compound & space group & theory & result \\
\hline
In$_2$TlRbI$_3$Cl & Pm & PBEsol & conventional cell volume (Z = 1) 319.4 Å³ \\
L12 Ir$_3$V & - & HISS & unit cell volume (4 atoms) 53.80 Å³ \\
HfSc$_4$N$_5$ & Immm & PBEsol & unit cell volume 223.2 Å³; number of formula units Z 2 \\
Al$_3$Au$_2$AgOs$_2$ & P4mm & r2SCAN & unit cell volume 120.6 Å³; number of formula units Z 1; volume per atom 15.08 Å³ \\
AgNi$_4$La & F$\bar{4}$3m & PBEsol+U & unit cell volume 344.3 Å³; number of atoms in the cell 24 \\
MoTaC$_2$ & R$\bar{3}$m & PET-OMat-S (machine-learned potential) & cell volume (hexagonal axes) 129.9 Å³; number of atoms in the cell 12 \\
Li2Mn4CdAs4 & Pmm2 & r2SCAN & cell volume V 226.7 Å³; number of formula units Z 1 \\
Co2MoGa & Fm-3m & r2SCAN & unit cell volume (Z = 4) 201.1 Å³ \\